Calculated properties

Compound & Symmetry & Method & Result \\
\hline
Ca3Mn2Cu2As4 & P-3m1 & DFT-r2SCAN & unit cell volume (11 atoms) 226.2 Å³ \\
orthorhombic NbO$_8$TiW$_2$ & Cmm2, #35 & PET-OMAD-S (machine-learned potential) & volume of the conventional unit cell (Z = 2) 265.8 Å³ \\
face-centered cubic metallic rhodium & - & rSCAN & unit cell volume 54.95 Å³; number of atoms in the cell 4 \\
Ca2NiAlO5 & Ima2 & DFT-r2SCAN & conventional cell volume (Z = 4) 412.6 Å³; volume per atom 11.46 Å³ \\
triclinic AlBGa$_3$InP$_6$ & P1, #1 & DFT-r2SCAN & volume of the conventional unit cell (12 atoms) 232.9 Å³ \\
tetragonal O$_9$SnSr$_3$Ti$_2$ & P4/mmm, #123 & SevenNet-l3i5 (machine-learned potential) & unit cell volume (15 atoms) 192.1 Å³; volume per atom 12.80 Å³ \\
Ruddlesden-Popper Ba2ZrO4 & I4/mmm & DFT-r2SCAN & cell volume V 237.2 Å³; number of atoms in the cell 14 \\
trigonal Ir$_2$Ti$_3$Zn & P-3m1, #164 & DFT-r2SCAN & unit cell volume (Z = 1) 90.90 Å³; volume per atom 15.15 Å³ \\
Cs2KYH6 & P4/mmm & DFT-r2SCAN & unit-cell volume 201.7 Å³; number of formula units Z 1; volume per atom 20.17 Å³ \\
tetragonal AlRh$_2$W$_7$ & P4/mmm, #123 & DFT-r2SCAN & volume of the unit cell 153.1 Å³; number of atoms in the cell 10; volume per atom 15.31 Å³ \\
orthorhombic HfPdSi & Pnma, #62 & PET-OMAD-S (machine-learned potential) & cell volume 189.3 Å³; number of formula units Z 4; volume per atom 15.77 Å³ \\
cubic LaSe$_6$Ti$_2$Y & Fm-3m, #225 & revPBE & unit cell volume (40 atoms) 1011 Å³ \\
Na3In2Bi2Sb & Cmcm & r²SCAN+rVV10 & volume of the conventional unit cell (32 atoms) 990.4 Å³ \\
tetragonal Mg$_3$O$_4$V & I4/mmm, #139 & r²SCAN+U & cell volume 152.6 Å³; number of atoms in the cell 16 \\
hexagonal Ga$_3$GdPd$_2$ & P6/mmm, #191 & DFT-PBEsol & unit cell volume 102.7 Å³; number of atoms in the cell 6 \\
trigonal PtSn$_3$Te$_8$ & P-3m1, #164 & MACE-MPA-0 (machine-learned potential) & conventional cell volume (12 atoms) 357.8 Å³ \\
orthorhombic AuGaH$_4$ & Cmmm, #65 & rev-vdW-DF2 & unit-cell volume 138.2 Å³; number of formula units Z 2 \\
hexagonal CdLaTl & P6$_3$/mmc, #194 & DFT-r2SCAN & cell volume 170.3 Å³; number of formula units Z 2; volume per atom 28.38 Å³ \\
tetragonal C$_2$GeSi$_3$ & I-4m2, #119 & N12 & cell volume 151.6 Å³; number of formula units Z 2; volume per atom 12.64 Å³ \\
MoSi2-type Ti$_2$Zn & I4/mmm, #139 & DFT-PBE & unit cell volume 97.92 Å³; number of atoms in the cell 6; volume per atom 16.32 Å³ \\
monoclinic K$_3$LaSc$_2$Te$_6$ & C2/m, #12 & r²SCAN+rVV10 & unit cell volume (24 atoms) 819.8 Å³ \\
monoclinic Ag$_2$S$_2$SeSiTeZn & Cm, #8 & r²SCAN+SOC & volume of the conventional unit cell 378.7 Å³; number of formula units Z 2 \\
rhombohedral ordered Ba$_{1.5}$Sr$_{1.5}$GeO & R-3m, #166 & DFT-PBEsol & unit cell volume (hexagonal axes, 30 atoms) 831.4 Å³ \\
Ga3B3N4Sb2 & P-6m2 & rev-vdW-DF2 & volume of the conventional unit cell (12 atoms) 208.0 Å³ \\